First-principles data

Crystal, Symmetry, Case, Functional, Electronic specific heat coefficient [mJ/(mol K²)]
Ni2Se3Sn(0001) slab, P-3m1, 10.1 Å thin film, PBEsol+DMFT, 16.032